{"compound": "I6Li2Tc", "space_group": "R-3, No. 148", "method": "r2SCAN+rVV10", "mean Bader atomic volume of lithium [Å³]": 4.0, "mean Bader atomic volume of technetium [Å³]": 16.0, "mean Bader atomic volume of iodine [Å³]": 44.3}
{"compound": "Co2Cr3KS8", "space_group": "C2/m, No. 12", "method": "r2SCAN meta-GGA", "mean Bader atomic volume of potassium [Å³]": 20.5, "mean Bader atomic volume of cobalt [Å³]": 9.3, "mean Bader atomic volume of chromium [Å³]": 9.4, "mean Bader atomic volume of sulfur [Å³]": 22.0}
{"compound": "CuNi2Pt2", "space_group": "Immm, No. 71", "method": "r2SCAN meta-GGA", "mean Bader atomic volume of nickel [Å³]": 10.8, "mean Bader atomic volume of platinum [Å³]": 16.0, "mean Bader atomic volume of copper [Å³]": 11.1}
{"compound": "Mn3CrTe4", "space_group": "P-3m1", "method": "r2SCAN meta-GGA", "mean Bader atomic volume of manganese [Å³]": 13.6, "mean Bader atomic volume of chromium [Å³]": 13.3, "mean Bader atomic volume of tellurium [Å³]": 34.5}
{"compound": "Al6Cu6Mg", "space_group": "Immm, No. 71", "method": "r2SCAN meta-GGA", "mean Bader atomic volume of magnesium [Å³]": 6.2, "mean Bader atomic volume of copper [Å³]": 17.5, "mean Bader atomic volume of aluminum [Å³]": 11.5}
{"compound": "La2RuZn3", "space_group": "R-3m", "method": "r2SCAN meta-GGA", "mean Bader atomic volume of lanthanum [Å³]": 21.7, "mean Bader atomic volume of ruthenium [Å³]": 22.4, "mean Bader atomic volume of zinc [Å³]": 17.6}
{"compound": "GaHf5S8", "space_group": "C2/m", "method": "r2SCAN meta-GGA", "mean Bader atomic volume of gallium [Å³]": 28.8, "mean Bader atomic volume of hafnium [Å³]": 12.8, "mean Bader atomic volume of sulfur [Å³]": 25.6}
{"compound": "C3H4N4", "space_group": "P-1, No. 2", "method": "r2SCAN+rVV10", "mean Bader atomic volume of carbon [Å³]": 8.0, "mean Bader atomic volume of hydrogen [Å³]": 4.2, "mean Bader atomic volume of nitrogen [Å³]": 14.7}
{"compound": "K6EuBr8", "space_group": "Fm-3m", "method": "r2SCAN+rVV10", "mean Bader atomic volume of potassium [Å³]": 22.1, "mean Bader atomic volume of europium [Å³]": 21.1, "mean Bader atomic volume of bromine [Å³]": 46.0}
{"compound": "ClCs6Ho21Te34", "space_group": "C2/m, No. 12", "method": "r2SCAN+rVV10", "mean Bader atomic volume of cesium [Å³]": 42.5, "mean Bader atomic volume of holmium [Å³]": 17.1, "mean Bader atomic volume of tellurium [Å³]": 46.4, "mean Bader atomic volume of chlorine [Å³]": 43.2}
{"compound": "Be4B6O12S", "space_group": "I-43m", "method": "r2SCAN meta-GGA", "mean Bader atomic volume of beryllium [Å³]": 1.5, "mean Bader atomic volume of boron [Å³]": 1.1, "mean Bader atomic volume of oxygen [Å³]": 11.8, "mean Bader atomic volume of sulfur [Å³]": 29.5}
{"compound": "Ga4Si2Sr3", "space_group": "C2/m, No. 12", "method": "r2SCAN meta-GGA", "mean Bader atomic volume of strontium [Å³]": 20.3, "mean Bader atomic volume of gallium [Å³]": 25.4, "mean Bader atomic volume of silicon [Å³]": 28.9}
{"compound": "CoGe2Mg", "space_group": "Cmcm, No. 63", "method": "r2SCAN meta-GGA", "mean Bader atomic volume of magnesium [Å³]": 6.0, "mean Bader atomic volume of cobalt [Å³]": 15.5, "mean Bader atomic volume of germanium [Å³]": 19.4}
{"compound": "O7Pu2Rb2Sr", "space_group": "Aem2, No. 39", "method": "r2SCAN+U", "mean Bader atomic volume of rubidium [Å³]": 26.2, "mean Bader atomic volume of strontium [Å³]": 16.9, "mean Bader atomic volume of plutonium [Å³]": 14.8, "mean Bader atomic volume of oxygen [Å³]": 15.5}
{"compound": "Ni2P2Sr", "space_group": "P4/nmm, No. 129", "method": "r2SCAN meta-GGA", "mean Bader atomic volume of strontium [Å³]": 16.0, "mean Bader atomic volume of nickel [Å³]": 12.6, "mean Bader atomic volume of phosphorus [Å³]": 18.1}
{"compound": "Ir2Si3Ti3", "space_group": "Cmcm, No. 63", "method": "r2SCAN meta-GGA", "mean Bader atomic volume of titanium [Å³]": 10.6, "mean Bader atomic volume of iridium [Å³]": 22.3, "mean Bader atomic volume of silicon [Å³]": 14.1}